Crystal	Space group	Case	Method	Remark	Calculated bandgap energy [eV]
AgZn2InSe4	I-42m	-	r²SCAN	-	0.9
TiSiC2	P3m1	+2% uniaxial strain along [1-100], other dimensions held	GGA-PBE	doubtful: the k-points may have missed a band edge, or a crossing of bands	1.2